[LDA+U] EuSb2O4I [P4/mmm, no. 123]: volume of the unit cell = 134.0 Å³, number of formula units Z = 1
[r²SCAN+rVV10] NbSe2Br2 [C2/m]: volume of the unit cell (20 atoms) = 514.8 Å³
[DFT (r2SCAN)] LiAuTe [Fddd, no. 70]: volume of the unit cell = 1272 Å³, number of atoms in the cell = 48
[SevenNet-l3i5 (machine-learned potential)] CuZnGe [F-43m, no. 216]: volume of the unit cell = 197.6 Å³, number of atoms in the cell = 12, volume per atom = 16.47 Å³
[GFN1-xTB (tight binding)] Al5As4Sb [R3m]: volume of the unit cell (hexagonal axes) = 671.7 Å³, number of formula units Z = 3
[DFT (r2SCAN)] SrPd7 [Fm-3m]: volume of the unit cell (32 atoms) = 526.0 Å³, volume per atom = 16.44 Å³
[MACE-MPA-0 (machine-learned potential)] Ga2AlPAs2 [P3m1, no. 156]: volume of the unit cell (Z = 2) = 271.2 Å³
[r²SCAN+rVV10] RbMgRhI6 [Imma, no. 74]: volume of the unit cell = 1472 Å³, number of atoms in the cell = 36
[DFT (PBEsol)] Ga4Al2PAs5 [R3, no. 146]: volume of the unit cell (hexagonal axes) = 802.8 Å³, number of formula units Z = 3
[DFT (r2SCAN)] TaNbN2F2 [Pmm2, no. 25]: volume of the unit cell (6 atoms) = 78.54 Å³
[AM05] AuInSb [P4/nmm, no. 129]: volume of the unit cell = 146.9 Å³, number of atoms in the cell = 6, volume per atom = 24.48 Å³
[DFT (PBEsol)] VCr2Co5 [I4/mmm, no. 139]: volume of the unit cell = 167.3 Å³, number of atoms in the cell = 16, volume per atom = 10.45 Å³
[DFT (LDA)] La3InGe [Fmmm]: volume of the unit cell (40 atoms) = 1137 Å³
[DFT (r2SCAN)] Cs2CaClI3 [Immm, no. 71]: volume of the unit cell = 651.6 Å³, number of formula units Z = 2
[r²SCANh] PbZn7(O2)8 [R-3, no. 148]: volume of the unit cell (hexagonal axes, Z = 3) = 740.2 Å³
[PET-OMAD-S (machine-learned potential)] WMo [Ama2, no. 40]: volume of the unit cell = 252.0 Å³, number of formula units Z = 8
[DFT (PBEsol)] B2 MgTl: volume of the unit cell (2 atoms) = 47.37 Å³
[PBE+D3(BJ)] NbTi2Se6 [C2/m, no. 12]: volume of the unit cell = 370.6 Å³, number of formula units Z = 2, volume per atom = 20.59 Å³
[DFT (r2SCAN)] PdCu [C2/m, no. 12]: volume of the unit cell (Z = 4) = 106.1 Å³, volume per atom = 13.26 Å³
[PET-OMat-S (machine-learned potential)] Ba2In3Si [Amm2, no. 38]: volume of the unit cell (12 atoms) = 409.1 Å³
[r²SCAN+U] O1-NiO2 [P-3m1, no. 164]: volume of the unit cell = 30.81 Å³, number of formula units Z = 1
[PET-OMat-S (machine-learned potential)] CaCo2O4 [Cmcm]: volume of the unit cell (Z = 4) = 298.3 Å³
[hybrid DFT (HSE06)] Sr3LiAu2Sn3 [R32]: volume of the unit cell (hexagonal axes, Z = 3) = 736.4 Å³
[DFT (PBEsol)] MoFePtNi [I-4m2, no. 119]: volume of the unit cell = 102.3 Å³, number of atoms in the cell = 8